Computed values

With PET-OMat-S (machine-learned potential), we obtain for Mn3Ni (I4/mmm) a unit-cell volume of 91.58 Å³ and a number of formula units Z of 2.